* MoTa2ZrGe2 in Fmm2, #42: PBEsol cell volume V 403.4 Å³, number of formula units Z 4, volume per atom 16.81 Å³
* Al2CaGeO6 in R-3, #148: r2SCAN cell volume V (hexagonal axes, Z = 3) 342.9 Å³
* Nb2HfCN2 in P-3m1, #164: PBEsol cell volume V 65.87 Å³, number of atoms in the cell 6
* Zn3AgSbO6 in R-3c, #167: PBEsol cell volume V (hexagonal axes) 815.3 Å³, number of formula units Z 6
* Bi3NF6 in Pbcm, #57: r2SCAN+rVV10 cell volume V (40 atoms) 576.0 Å³, volume per atom 14.40 Å³
* Sc2C in P-3m1, #164: PBEsol cell volume V (Z = 1) 52.52 Å³, volume per atom 17.51 Å³
* Al3In3P2Sb4 in Cm, #8: PBE cell volume V 711.7 Å³, number of formula units Z 2
* CuPtMo5Nb in Pmm2, #25: r2SCAN+SOC cell volume V 122.8 Å³, number of atoms in the cell 8
* GaCuNi2 in P4/mmm, #123: SCAN+rVV10 cell volume V (4 atoms) 44.33 Å³
* CuTi4AgPt4 in Pmm2, #25: PBEsol cell volume V (Z = 1) 148.9 Å³
* AlLa2Mg in Fm-3m, #225: SG4 cell volume V 445.1 Å³, number of formula units Z 4
* Hf6CoS2 in P-62m: OFR2 cell volume V (Z = 1) 155.2 Å³
* GaNaTe2 in I4/mcm, #140: r2SCAN+rVV10 cell volume V 454.7 Å³, number of formula units Z 4
* ordered BaZr0.5Ti0.5S3 in P6_3mc, #186: r2SCAN+rVV10 cell volume V 481.8 Å³, number of atoms in the cell 20, volume per atom 24.09 Å³
* AuPd2 in Immm, #71: PBE cell volume V 97.43 Å³, number of atoms in the cell 6, volume per atom 16.24 Å³
* NbHfN2 in C2, #5: PBEsol cell volume V 350.1 Å³, number of formula units Z 8
* MgCaN in C2/m, #12: r2SCAN cell volume V 232.6 Å³, number of atoms in the cell 12
* rock-salt LiCl: PBE+D3 cell volume V (Z = 4) 127.8 Å³
* α-VAgO3 in C2/c, #15: r2SCAN+U cell volume V (Z = 8) 578.0 Å³
* SnSc2ZnN4 in Pm, #6: LAK cell volume V 115.8 Å³, number of formula units Z 1, volume per atom 14.47 Å³
* Al2NaKS4 in P2_1, #4: r2SCAN+rVV10 cell volume V 366.6 Å³, number of formula units Z 2
* Ge2Si in I4/mmm, #139: PET-OMAD-S (machine-learned potential) cell volume V 102.5 Å³, number of atoms in the cell 6
* In2BiS4 in Imma, #74: r2SCAN+rVV10 cell volume V (Z = 4) 717.1 Å³, volume per atom 25.61 Å³
* CoNiGe4 in Cmmm, #65: SevenNet-l3i5 (machine-learned potential) (remark: doubtful: it relaxed to a cell whose proportions differ from the given one's by over 8%) cell volume V (12 atoms) 204.3 Å³